{"formula": "tetragonal LiVAs", "sg": "P4/nmm, no. 129", "xc": "DFT (PBEsol)", "net moment [μB/atom]": 0.0}
{"formula": "tetragonal La2Ni4InGe3", "sg": "P-4m2, no. 115", "xc": "r2SCAN meta-GGA", "states at the Fermi level per eV per atom of its element (Ge 4p)": 0.46}
{"formula": "tetradymite (Bi14Te13S8)", "sg": "R-3", "xc": "r²SCAN+rVV10", "electron mass (in the ab plane) [m_e]": 0.12, "electron mass (along c) [m_e]": 0.36}
{"formula": "monoclinic CaIrZn11", "sg": "C2/m, no. 12", "xc": "r2SCAN meta-GGA", "mean Bader basin volume (Ca) [Å³]": 13.5, "mean Bader basin volume (Ir) [Å³]": 21.5, "mean Bader basin volume (Zn) [Å³]": 15.0}